Simulation summary

With DFT (r2SCAN), we obtain for BaMn2Sn2 [I4/mmm, no. 139] a formation energy of -0.44 eV per atom. With DFT (r2SCAN), we obtain for RhInSn3 [C2/m, no. 12] a formation energy of -0.18 eV per atom. With DFT (r2SCAN), we obtain for Ba4PtO6 [R-3c, no. 167] a formation energy of -2.37 eV per atom. Calculations on Ba3Ca2Bi3 [P63/mcm, no. 193] with r2SCAN+rVV10 yield a formation energy of -1.06 eV per atom. Calculations on TiAgB [P-3m1, no. 164] with RPA@r2SCAN yield a formation energy of -0.47 eV per atom. Calculations on MoMnCo2 [P4/mmm, no. 123] with DFT (r2SCAN) yield a formation energy of 0.00 eV per atom. Calculations on Rb3HgGe2Br9 [P-3m1, no. 164] with r2SCAN+rVV10 yield a formation energy of -1.14 eV per atom. With DFT-PBEsol, we obtain for SrCaNI [P-6m2] a formation energy of -1.30 eV per atom. With DFT-PBEsol, we obtain for TaWNb2S8 [P3m1] (remark: doubtful: it includes the strain energy of another functional's geometry) a formation energy of -1.11 eV per atom. Calculations on Hf2SiGe [Pmn21, no. 31] with hybrid DFT (HSE06) yield a formation energy of -0.79 eV per atom. Calculations on C16H12FNO2S [P-1] with r2SCAN+rVV10 yield a formation energy of -0.13 eV per atom. With DFT-PBEsol, we obtain for InPS3Se [P1] a formation energy of -0.35 eV per atom. With DFT (r2SCAN), we obtain for ZrTi3Fe4 [P4/mmm, no. 123] a formation energy of -0.13 eV per atom. Calculations on Fe8Co2GaSn [I4/mmm, no. 139] with DFT (r2SCAN) yield a formation energy of 0.02 eV per atom. Calculations on Zr2ZnN [Cmcm, no. 63] with DFT-PBEsol yield a formation energy of -1.15 eV per atom. Calculations on AsHS2 [Pna21] with r2SCAN+rVV10 yield a formation energy of -0.17 eV per atom.